Simulation summary

* R-3c Al2O3(01-12) on P63mc AlN(10-10): r2SCAN+rVV10 work of separation 1.60 J/m², shortest distance across 1.85 Å, interface dipole -0.115 eV
* tetragonal HfSiO₄ in I4₁/amd, aluminum–nitrogen defect pair (Al_Si–N_O): hybrid DFT (HSE06) (remark: the host may rearrange around Al_Si–N_O(+2)) binding energy (positive if they attract) (Al_Si(0) + N_O(+2) → Al_Si–N_O(+2)) 3.28 eV